DFT results

MnFeNi2 (I-4m2)
functional: DFT-PBEsol
remark: another spin order may be lower
total spin moment: 7.42 μB per formula unit